trigonal Sr3Pd4Sn2As2 (space group P-3m1, no. 164)
functional: r2SCAN meta-GGA
ε″ (interband, 3 eV): 11
ε″ (interband, 5 eV): 4.5

orthorhombic Sc4PtAu3 (space group Pmm2, no. 25)
functional: r2SCAN meta-GGA
ε″ (interband, 0.5 eV): 64
ε″ (interband, 0.75 eV): 55
ε″ (interband, 1 eV): 44
ε″ (interband, 1.25 eV): 27
ε″ (interband, 1.5 eV): 19
ε″ (interband, 2 eV): 13

VCr4Al (space group P4/mmm)
functional: r2SCAN meta-GGA
ε″ (interband, 3 eV): 25
ε″ (interband, 5 eV): 11

NbNi6Al (space group P4/mmm)
functional: r2SCAN meta-GGA
ε″ (interband, 0.5 eV): 7.4
ε″ (interband, 0.75 eV): 33
ε″ (interband, 1 eV): 73
ε″ (interband, 1.25 eV): 58
ε″ (interband, 1.5 eV): 50
ε″ (interband, 2 eV): 34